Calculated properties

sodium magnesium platinum oxide (Na₂MgPt₂O₆) in C2/m by r2SCAN meta-GGA → energy above hull 0.0 meV/atom, cohesive energy 4.42 eV/atom, density 7.05 g/cm³, formation energy with spin-orbit coupling -1.506 eV/atom
Y₃Si₂S₈Br in C2/c by r2SCAN meta-GGA → energy above hull 17 meV/atom, cohesive energy 5.00 eV/atom, density 3.53 g/cm³
cesium yttrium neptunium sulfide (Cs₂Y₂NpS₆) in C2/m by r2SCAN+rVV10 → energy above hull 0.0 meV/atom, cohesive energy 5.16 eV/atom, density 4.25 g/cm³, formation energy with spin-orbit coupling -2.100 eV/atom
strontium chromium fluoride (Sr₅Cr₃F₁₉) in P1 by r2SCAN+U → energy above hull 4 meV/atom, density 4.29 g/cm³
magnesium zinc nitride (MgZn₂N₂) in P-3m1 by r2SCAN meta-GGA → energy above hull 30 meV/atom, cohesive energy 3.17 eV/atom, density 5.60 g/cm³
silver plutonium bromide (Ag₂PuBr₈) in C2/m by r2SCAN+rVV10 → energy above hull 59 meV/atom, cohesive energy 2.82 eV/atom, density 4.99 g/cm³, formation energy with spin-orbit coupling -0.838 eV/atom
cesium lanthanum cerium telluride (Cs₄La₃CeTe₈) in R-3m by r2SCAN+rVV10 → energy above hull 0.0 meV/atom, cohesive energy 4.25 eV/atom, density 5.13 g/cm³, formation energy with spin-orbit coupling -1.733 eV/atom
sodium erbium yttrium sulfide (Na₂ErYS₄) in P2/m by r2SCAN meta-GGA (remark: 4f levels left out) → energy above hull 0.0 meV/atom, density 3.99 g/cm³
palladium vanadium sulfide (Pd₃V₂S₈) in Pbam by r2SCAN meta-GGA → energy above hull 39 meV/atom, cohesive energy 4.15 eV/atom, density 4.48 g/cm³
KSnO(AsO₄) in Pna2₁ by r2SCAN meta-GGA → energy above hull 0.0 meV/atom, cohesive energy 4.43 eV/atom, density 4.18 g/cm³, formation energy with spin-orbit coupling -1.776 eV/atom
Li₂Sc₂NiPdPb₂ in P-4m2 by r2SCAN meta-GGA → energy above hull 3 meV/atom, cohesive energy 3.75 eV/atom, density 8.30 g/cm³, formation energy with spin-orbit coupling -0.552 eV/atom
FrB₃H₈ in Cmcm by r2SCAN+rVV10 → energy above hull 33 meV/atom, density 3.13 g/cm³, formation energy with spin-orbit coupling -0.274 eV/atom
calcium yttrium molybdenum oxide (CaY₂MoO₆) in P1 by r2SCAN+U → energy above hull 73 meV/atom, density 4.97 g/cm³
potassium silver molybdenum bromide (KAgMoBr₆) in C2/c by r2SCAN+U+rVV10 → energy above hull 59 meV/atom, density 4.14 g/cm³
Li4RaAs2 in R-3m by r2SCAN meta-GGA → energy above hull 0.0 meV/atom, cohesive energy 2.87 eV/atom, density 4.45 g/cm³, formation energy with spin-orbit coupling -0.941 eV/atom
GdSI in Pmmn by r2SCAN+rVV10 → energy above hull 14 meV/atom, cohesive energy 4.97 eV/atom, density 5.02 g/cm³, formation energy with spin-orbit coupling -2.022 eV/atom; vs experiment: GdSI (hexagonal, P-6): density = 4.98 g/cm³ (X-ray density)
EuYAl6(BO3)8 in C2 by r2SCAN meta-GGA → energy above hull 0.0 meV/atom, cohesive energy 6.67 eV/atom, density 4.01 g/cm³
barium lanthanum manganese sulfide (BaLa₂MnS₅) in I4/mcm by r2SCAN meta-GGA → energy above hull 0.0 meV/atom, cohesive energy 5.32 eV/atom, density 4.71 g/cm³
zinc tin chloride (Zn₂SnCl₆) in C2/c by r2SCAN+rVV10 → energy above hull 38 meV/atom, cohesive energy 2.95 eV/atom, density 3.23 g/cm³, formation energy with spin-orbit coupling -1.313 eV/atom
PbCu(SO₄)(OH)₂ in P2₁/m by r2SCAN+rVV10 → energy above hull 10 meV/atom, cohesive energy 4.24 eV/atom, density 5.44 g/cm³, formation energy with spin-orbit coupling -1.292 eV/atom; vs experiment: density = 5.35 g/cm³ (linarite, single crystal)
K2ZnGeF6 in R-3 by r2SCAN meta-GGA → energy above hull 151 meV/atom, cohesive energy 3.85 eV/atom, density 3.69 g/cm³
Ac₂TiN₃H in Immm by r2SCAN meta-GGA → energy above hull 4 meV/atom, cohesive energy 5.43 eV/atom, density 8.65 g/cm³, formation energy with spin-orbit coupling -1.365 eV/atom
C₂₂H₂₆Cd₂N₈O₁₈ in P-1 by r2SCAN+rVV10 → energy above hull 262 meV/atom, cohesive energy 4.74 eV/atom, density 2.04 g/cm³
Sr₂SI₂ in R-3m by r2SCAN+rVV10 → energy above hull 42 meV/atom, cohesive energy 4.09 eV/atom, density 4.17 g/cm³, formation energy with spin-orbit coupling -2.109 eV/atom
GaSe2 in P-1 by r2SCAN+rVV10 → energy above hull 89 meV/atom, cohesive energy 3.30 eV/atom, density 4.92 g/cm³
CsTcHBr6 in P-1 by r2SCAN+rVV10 → energy above hull 35 meV/atom, cohesive energy 2.94 eV/atom, density 4.51 g/cm³
BaSr₂(AsO₄)₂ in R-3m by r2SCAN meta-GGA → energy above hull 10 meV/atom, cohesive energy 5.13 eV/atom, density 5.23 g/cm³
C₁₄H₁₂N₂O₆Zn in C2/c by r2SCAN+rVV10 → energy above hull 207 meV/atom, cohesive energy 5.09 eV/atom, density 1.91 g/cm³
calcium indium fluoride (CaInF₅) in C2/c by r2SCAN meta-GGA → energy above hull 32 meV/atom, cohesive energy 4.66 eV/atom, density 3.68 g/cm³
calcium gallium phosphide (Ca₃Ga₂P₄) in Pnnm by r2SCAN meta-GGA → energy above hull 0.0 meV/atom, cohesive energy 3.88 eV/atom, density 3.21 g/cm³; vs experiment: Ca3Ga2P4 (monoclinic, C2/c): density = 3.174 g/cm³ (single crystal, 200 K, X-ray density)
C₁₃H₇Cl₃O₃ in P-1 by r2SCAN+rVV10 → energy above hull 272 meV/atom, cohesive energy 5.19 eV/atom, density 1.78 g/cm³
rubidium thallium silver bromide (Rb₄Tl₃AgBr₈) in R-3m by r2SCAN+rVV10 → energy above hull 53 meV/atom, cohesive energy 2.94 eV/atom, density 4.89 g/cm³, formation energy with spin-orbit coupling -1.323 eV/atom